First-principles data

Sc2Pd3Al9 in No. 15 by r2SCAN meta-GGA (remark: metallic, and in good metals electrons carry most of the heat) => B/G 1.58, P-wave velocity VP 6.77 km/s, shear sound velocity 3.97 km/s, mean acoustic wave velocity 4.40 km/s, θD 518 K, amorphous limit of the lattice thermal conductivity 1.3 W/m·K
TiRuP in No. 62 by r2SCAN meta-GGA (remark: metallic, and in good metals electrons carry most of the heat) => B/G 2.11, P-wave velocity VP 7.22 km/s, shear sound velocity 3.89 km/s, mean acoustic wave velocity 4.34 km/s, θD 541 K, amorphous limit of the lattice thermal conductivity 1.5 W/m·K